With r²SCAN, we obtain for HfZrRh2Sb2 in R3m a m_h (∥ ab) of 0.52 m_e and a hole effective mass along c of 0.56 m_e.
With r2SCAN with HSE06 band edges, we obtain for K incorporated on the Ba sublattice in monoclinic BaY₄Si₅O₁₇ in P2₁/m (remark: further charges may be stable) a trap level E_t − E_v (0/1-) of 1.58 eV and a trap depth E_c − E_t (0/1-) of 5.06 eV.
With HISS, we obtain for orthorhombic CoNi₃Cu₂Sn₂ in Fmmm (at 6 GPa) a volume per atom of 12 Å³/atom.
With r²SCAN, we obtain for trigonal HfPd₃Zn₂ in P-3m1 an optical dielectric constant (real part, 633 nm) of -5.4 and an imaginary part of the relative permittivity at 633 nm of 11.
Calculations on monoclinic K₂Cu₂PaTe₄ in C2/m with r2SCAN+rVV10 yield an electron DOS effective mass of 1.3 m_e, an effective conduction band density of states (300 K) of 3.6e+19 cm^-3, a ΔE to next CB (same spin) of 0.32 eV, a m_dh* of 21 m_e, an effective density of states for holes at T = 300 K of 2.3e+21 cm^-3 and a splitting between the top valence band and the next same-spin band of 0.18 eV.
With r²SCAN, we obtain for tetragonal Sr₂Cu₃Ga₄Ge in P-4m2 a magnitude of C_Q(Ge) of 34.2 MHz and a highest Ge NQR frequency of 5.70 MHz.
Calculations on a (100) film of Pt4Ni5 (about 8 Å thick ({110} on the underlying cubic axes), with Fe for the outermost Ni) with optPBE-vdW yield an electron work function of 4.7 eV.
Calculations on Ba3CaTa2O9 in P-3m1 with r²SCAN yield a hydrostatic pressure coefficient of the energy gap of 7.1 meV/GPa, a theoretical change in band gap per unit volumetric strain of -0.96 eV and a bulk modulus −V(∂P/∂V) of 136 GPa.